Computed values

formula	space group	case	functional	remark	highest-frequency Γ mode without LO–TO splitting [cm^-1]
AlSrO3	Pm-3m	+3% shear strain between [110] and [001]	HSE	without LO-TO splitting	633
Al2Pt3Cu3Ni2	Pm	-	EAM (force field)	doubtful: it relaxed to a cell whose proportions differ from the given one's by over 8%; without LO-TO splitting	374
Rb2NaErF6	Fm-3m	-	r²SCAN	has imaginary modes; without LO-TO splitting	514
Al2GeO5	Cmcm	-	r²SCAN	without LO-TO splitting	922
CdInBiTe	R3m	-	r²SCAN	without LO-TO splitting	152
HfSnGe2O8	Imm2	-	PET-MAD-S 1.6 (machine-learned potential)	without LO-TO splitting	846
TaRu5Si4	P4/mmm	+0.75% biaxial strain in the (110) plane	r²SCAN	without LO-TO splitting	452
olivine-type GaYCaO4	-	-	r²SCAN	without LO-TO splitting	692
Cd4BeS5	I-4	at 2 GPa	GGA-PBEsol	without LO-TO splitting	527
BiBa4AsO8	Cmmm	-1.5% uniaxial strain along [100]	r²SCAN	without LO-TO splitting	681
HgFeRh4Al2	P4/mmm	-	MACE-MPA-0 (machine-learned potential)	without LO-TO splitting	288
HgPbSrO2ICl	Cm	-	HSE	without LO-TO splitting	575
ThGa2Br6	Pnnm	-	r2SCAN+rVV10	has imaginary modes; without LO-TO splitting	190
SiI4	I-42m	-	HSE06+D3	without LO-TO splitting	397
AlNi6Zr	P4/mmm	-	MACE-MPA-0 (machine-learned potential)	without LO-TO splitting	288
Ba2P2O7	Pnma	-	r²SCAN	without LO-TO splitting	1159
spinel MgY2Te4	-	-	r2SCAN+rVV10	without LO-TO splitting	235
NiWHf2	P4/mmm	-	GGA-PBEsol	without LO-TO splitting	168
CrPt3	P63/mmc	-	MACE-MPA-0 (machine-learned potential)	without LO-TO splitting	202
In2K3Br5	I4/mmm	-	GGA-PBEsol	without LO-TO splitting	135
Al4AsSe3	I4/mmm	on the lattice of Al4AsS3	GGA-PBEsol	without LO-TO splitting	299
IrZnAgF6	P-31c	-	r²SCAN	without LO-TO splitting	527
Cu5Be3S6Se2	P3m1	-	HSE	without LO-TO splitting	565
Pd5ReGe	P4/mmm	-	PET-OMat-S (machine-learned potential)	without LO-TO splitting	235
MgRaPH	P3m1	-1% biaxial strain in the (0001) plane	HSEsol	without LO-TO splitting	1016
Ga2TeS4	I4/m	-	r2SCAN+rVV10	without LO-TO splitting	407
Sc3AlSi2	Immm	+2.25% shear strain between [100] and [010]	HSE	without LO-TO splitting	386
In4GaAsBi4	Imm2	-	GGA-PBEsol	without LO-TO splitting	184
TaCrO4	P2/c	-	r2SCAN+U	without LO-TO splitting	823
VWSe2Te2	P3m1	-	rVV10	without LO-TO splitting	311
ZnAg2SiO4	Pc	+3% biaxial strain in the (001) plane	HSE	without LO-TO splitting	913
CsRbCa2Bi2	P4mm	-	r2SCAN+rVV10	without LO-TO splitting	190